First-principles data

* K3Re2P4 (space group Cm): r2SCAN+rVV10, for the best-conducting or the mean polarisation threshold energy for interband transitions to give ε″ = 1 (most conductive or averaged polarisation) 0.53 eV, first plasmon energy E$_{p}$ (best-conducting or mean polarisation) 1.09 eV